* Sc5Sn3 (space group P63/mcm): PBEsol, harmonic, at constant volume isochoric heat capacity at T = 298 K from harmonic lattice dynamics (DFT-PBEsol) 188.8 J/(mol K)